Compound	Symmetry	Theory	Result
Rh	Fm-3m	rev-vdW-DF2	volume of the conventional unit cell 55.24 Å³; number of atoms in the cell 4
cubic Hf3Al	Pm-3n	PET-MAD-S 1.6 (machine-learned potential)	volume of the conventional unit cell 164.5 Å³; number of atoms in the cell 8; volume per atom 20.56 Å³
orthorhombic WMoIrCo5	Amm2	PET-OMat-S (machine-learned potential)	volume of the conventional unit cell 194.3 Å³; number of formula units Z 2
Sr7Ga16CrTe16Se16	P2	r²SCAN	volume of the conventional unit cell (Z = 1) 1706 Å³
monoclinic Cs4H4TeSSe2	Cm	PBEsol	volume of the conventional unit cell 791.0 Å³; number of atoms in the cell 24
Ge2SbSe3	P21/m	rVV10	volume of the conventional unit cell 328.4 Å³; number of formula units Z 2
AuSb2	Pa-3	PBE	volume of the conventional unit cell (12 atoms) 311.8 Å³
triclinic Zn5HgSe6	P1	rev-vdW-DF2	volume of the conventional unit cell (12 atoms) 261.6 Å³; volume per atom 21.80 Å³
orthorhombic InPd4BiSb2	Imm2	r²SCAN	volume of the conventional unit cell (Z = 2) 334.1 Å³
monoclinic SrZrV2O8	C2/m	r²SCAN	volume of the conventional unit cell 370.3 Å³; number of atoms in the cell 24
tetragonal Nb2Ru3	I4/mmm	PBEsol	volume of the conventional unit cell 152.8 Å³; number of formula units Z 2
CaYAgSe3	Cmcm	HSE06	volume of the conventional unit cell 590.6 Å³; number of atoms in the cell 24